DFT results

Zn₂GaO₂N (P6₃mc) was studied in HSE06, where its calculated electronic band gap equals 2.51 eV.
Within HSE06, PdV₂Te₆ (C2/m) is found to have a calculated electronic band gap of 0.00 eV.
Within HSE06, NiScO2 (C2/m) is found to have a calculated electronic band gap of 2.30 eV.
ZrVSnSe6 (P3m1) was studied in MGGAC, where its calculated electronic band gap equals 0.00 eV.
Within LDA, Y2Co2CIn2 (C2/m) is found to have a calculated electronic band gap of 0.00 eV.
LaRu₂SiAs (I4mm) ((001)-plane biaxial strain: -0.5%) was studied in optB88-vdW, where its calculated electronic band gap equals 0.00 eV.
BaMg9Ga2 (I41/amd) was studied in r2SCAN, where its calculated electronic band gap equals 0.00 eV.
Within r2SCAN, Cu₆GeAs (Fm3̄m) is found to have a calculated electronic band gap of 0.00 eV.
Within HSE06, PbThV₂O₈ (I4̄m2) is found to have a calculated electronic band gap of 3.41 eV.
CsLiBeBr₄ (P2₁/m) was studied in r²SCAN+rVV10, where its calculated electronic band gap equals 4.99 eV.
LiSmS2 (R-3m) was studied in HSE06 (remark: 4f levels left out), where its calculated electronic band gap equals 2.69 eV.
Within HSE06, Sc₄AsSb₂Bi (P2/m) is found to have a calculated electronic band gap of 0.00 eV.
HfTaGe (Fmmm) was studied in HSE06, where its calculated electronic band gap equals 0.00 eV.
AuFeClBr₃ (P1) was studied in HSE06+D3, where its calculated electronic band gap equals 2.31 eV.
CaTa3ON5 (P32) was studied in HSE06, where its calculated electronic band gap equals 3.07 eV.
Within r2SCAN, Ba₄MgTe₅ (R3̄m) is found to have a calculated electronic band gap of 1.81 eV.
CdZr3N (Pmmm) (on the lattice of MgZr3N) was studied in HSE06, where its calculated electronic band gap equals 0.00 eV.
YNi₄Zn (Cmmm) was studied in r2SCAN, where its calculated electronic band gap equals 0.00 eV.
LaY₇O₁₂ (I2₁2₁2₁) was studied in HSE06, where its calculated electronic band gap equals 5.32 eV.
Within AM05, Zr₄AlAsN₂ (P6̄m2) is found to have a calculated electronic band gap of 0.00 eV.
Within r2SCAN, a Sc₃Pd₂Cu(1 1 0) slab (P4/mmm) (4.6-Å-thick slab) is found to have a calculated electronic band gap of 0.00 eV.
Within HSE06, CmBr₂ (P6₃/mmc) is found to have a calculated electronic band gap of 1.45 eV.
Na₂USnS₄ (P2/m) was studied in HSE06, where its calculated electronic band gap equals 1.80 eV.
ordered PdI₁.₅Br₀.₅ (P4̄) was studied in an optimally tuned hybrid with spin-orbit coupling, where its calculated electronic band gap equals 1.80 eV.